Computed values

Task: estimate the r2SCAN meta-GGA result for Al on Cd2SeTe(001).
Answer: interfacial energy 0.67 J/m2

Q: What does DFT-LDA give for a neutral Ti vacancy (15-fold site) in Ti10VSb5 in C2 (32-atom cell)?
A: The DOS within ~0.4 eV of E$_F$ is 1.107 states/eV per atom.

Task: estimate the r2SCAN meta-GGA result for monoclinic CrNbTe$_4$Zr in Cm.
Answer: volumetric mass density 6.53 g/cm3, signed distance to the hull of all other phases (positive above) 102 meV atom⁻¹, atomization energy per atom 4.14 eV/atom and DOS at the Fermi level 0.10 per eV per atom

Q: What does strained cells' levels (r2SCAN, without spin-orbit coupling) give for InAlSb2 in I-42d (temperature: 300, bands: hse06, carriers: holes, doping: 19)?
A: The hole deformation potential is 1.6 eV.

Q: What does r2SCAN+rVV10 give for rhombohedral BiCuP$_2$Se$_6$ in R$\bar{3}$?
A: The E$_{exf}$ per unit area is 17.4 meV/Å², the exfoliation energy E$_{exf}$ is 65 meV atom⁻¹ and the electrostatic potential step across the monolayer is 0.29 eV.

Q: What does r2SCAN meta-GGA give for orthorhombic As$_3$Sc$_4$Se in Cmmm?
A: The reflectance at 450 nm is 39 %, the reflectance at 550 nm is 36 %, the reflectance at 633 nm is 35 % and the reflectance at 650 nm is 35 %.

Q: What does HSE06 hybrid DFT give for AgZr2(PO4)3 in R-3c?
A: The calculated E$_g$ is 5.81 eV.

Q: What does r2SCAN meta-GGA give for amorphous Al88Ti12 oxide (remark: a learned potential made the glass)?
A: The static k value is 9.964.

Task: estimate the r2SCAN meta-GGA result for tetragonal Cu$_2$HfIn$_2$Rh$_2$Zr in P$\bar{4}$m2.
Answer: N(E$_F$) including spin-orbit coupling 0.60 per eV per atom

Task: estimate the HSE06 hybrid DFT result for Sn on Hf's site next to Sr on Hf's site in monoclinic HfO2 in P21/c (remark: the host may rearrange around Sn_Hf–Sr_Hf(0)).
Answer: μ$_{spin}$(q = 0) 0 Bohr magnetons

Task: estimate the r2SCAN+rVV10 result for a-(ZrO$_2$)$_{0.71}$(Y$_2$O$_3$)$_{0.29}$ (remark: a learned potential made the glass).
Answer: specific mass 5.35 g/cm3

Task: estimate the r2SCAN + SOC result for Fe14IrGe in Cmmm.
Answer: spin part of the magnetisation 2.30 T

Q: What does r2SCAN shifted to the HSE06 gap give for ordered Ba$_{0.5}$Ca$_{0.5}$O in Pnma?
A: The n$_a$(589 nm) is 1.94, the refractive index n$_b$ at 589 nm is 1.96 and the index of refraction along c at a wavelength of 589 nm is 1.92.

Q: What does r2SCAN shifted to the HSE06 gap + SOC give for orthorhombic BiClF$_2$ in Cmcm?
A: The photon energy hν at the 1 per micron onset of direct absorption is 3.84 eV, the calculated absorption onset relative to the band gap is 0.07 eV, the photon energy hν at the 10 per micron onset of direct absorption is 3.92 eV, the α$_{direct}$ at λ = 589 nm is 0.00 per μm and the photovoltaic efficiency limit of a 0.5 μm film from direct optical transitions is 0.2 %.

Q: What does GGA-PBEsol give for NiAs-type AlAs in P63/mmc (+2% uniaxial strain along [0001]) (remark: doubtful)?
A: The strain energy per atom is 2.056 meV atom⁻¹.

Q: What does r2SCAN meta-GGA give for cubic BaCa$_3$Pt in Pm$\bar{3}$m?
A: The shear modulus is 14.1 GPa, the tensile modulus is 36.3 GPa, the Poisson's ratio (μ) is 0.29, the volumetric mass density is 3.93 g/cm3, the bulk modulus B is 28.2 GPa and the A^U is 0.08.

Task: estimate the DFT-LDA result for monoclinic AsCu$_3$Se$_2$Te$_2$ in C2.
Answer: DOS within ~0.2 eV of E$_F$ 0.363 states/eV per atom

Task: estimate the HSE06 hybrid DFT result for C substituting for N in Ca2RhPdN in P4/mmm (1 in 6) (remark: doubtful: it includes the strain energy of another functional's geometry).
Answer: energy of substitution 1.22 eV

Task: estimate the r2SCAN meta-GGA result for Sr2MnPt4Ga3 in P-4m2.
Answer: absolute value of the spin moment μ$_S$ at the Mn site (SOC included) 4.01 Bohr magnetons

Task: estimate the r2SCAN+rVV10 result for monoclinic As$_3$LiSn$_2$ in Cc.
Answer: mean Bader effective charge Q$_B$ of Li 0.86 e, mean Bader effective charge Q$_B$ of Sn 0.80 e and mean Bader effective charge Q$_B$ of As -0.82 e

Task: estimate the r2SCAN meta-GGA result for hexagonal Al$_3$FeHf$_2$ in P6$_3$/mmc.
Answer: largest spin magnetic moment in an atom-centered sphere 2.42 Bohr magnetons and ΔE (lowest non-altermagnetic order minus lowest altermagnetic order) -52 meV per magnetic atom

Q: What does MACE-MPA-0 (machine-learned potential) give for tetragonal Nb$_5$Sn$_2$V in P$\bar{4}$m2?
A: The Voigt–Reuss–Hill shear modulus is 62.98 GPa, the Young's modulus (Voigt–Reuss–Hill average) is 163.6 GPa, the c$_{11}$ is 223.7 GPa, the c$_{12}$ is 94.30 GPa, the c$_{13}$ is 80.49 GPa and the c$_{33}$ is 259.8 GPa.

Q: What does HSE06 + SOC give for holes in CuSCN in P63mc?
A: The (PF/τ)_max (300 K) is 7.7 ×10¹⁰ W/(m K² s), the (PF/τ)_max (600 K) is 23 ×10¹⁰ W/(m K² s) and the (PF/τ)_max (900 K) is 40 ×10¹⁰ W/(m K² s).

Q: What does r2SCAN meta-GGA give for monoclinic Ga$_2$Pt$_4$Y$_3$ in C2/m?
A: The V$_{zz}$(Ga) is 9.84 ×10²¹ V/m², the quadrupole asymmetry parameter for gallium is 0.19, the magnitude of the Ga quadrupole coupling constant is 40.7 MHz and the highest nuclear quadrupole resonance frequency of gallium is 20.5 MHz.

Task: estimate the rev-vdW-DF2 result for tetragonal S$_2$V$_3$ in I4/mmm.
Answer: frequency of the lowest Γ-point optical mode (negative values denote imaginary frequencies) 80.01 cm^-1

Q: What does r2SCAN meta-GGA give for ScAg4 in I4/mmm?
A: The lightness (L*) is 78, the a* value is -2, the CIELAB yellow-blue coordinate b* is 0.00 and the chroma C* is 2.

Q: What does r2SCAN+rVV10 give for cubic AgBaP in P2$_1$3?
A: The electron effective mass m$_n$* (density of states) is 2.0 mₑ, the effective density of states for electrons at room temperature is 7.3e+19 per cm³, the energy of the next conduction band above the lowest one is 0.00 eV, the valence-band hole effective mass is 0.94 mₑ, the valence-band density-of-states effective mass is 4.6 mₑ and the effective density of states in the valence band at room temperature is 2.5e+20 per cm³.

Q: What does r2SCAN shifted to the HSE06 gap + SOC give for monoclinic BiO$_2$SY in P2$_1$/m?
A: The refractive index nearly perpendicular to (100) at a wavelength of 589 nm is 2.56, the refractive index n$_b$ at 589 nm is 2.57 and the index of refraction at 589 nm for light polarized 7° from the c-axis is 2.75.

Task: estimate the r2SCAN meta-GGA result for trigonal IrPtSn$_2$ in P$\bar{3}$m1.
Answer: unscreened Drude plasma frequency ħω_p 7.07 eV, lowest principal unscreened plasma frequency 5.57 eV, lowest-energy plasmon 15.38 eV, quasi-static Q$_{LSPR}$ (−ε$_1$/ε$_2$) at 633 nm 0.56, solar absorptance of an opaque sample 37 % and luminous transmittance T$_{lum}$ for a 10 nm thin film 35 %

Task: estimate the r2SCAN+rVV10 and r2SCAN result for monoclinic PdSe$_3$Sn in C2/m.
Answer: averaged LO-phonon energy E$_{LO}$ 22 meV

Task: estimate the r2SCAN meta-GGA result for Sr5NbN5 in Pbcm (at 600 K).
Answer: median free path of the heat carriers 13 nm, median group velocity of heat-carrying phonons 2.6 km s⁻¹ and κ-weighted median phonon relaxation time 4.6 ps

Q: What does HSE06 hybrid DFT give for Nb$_{Zr}$–H$_{i}$ in monoclinic O$_2$Zr (remark: shallow levels aren't counted)?
A: The highest stable q is 2 e and the lower limit of the stable charge-state range is -2 e.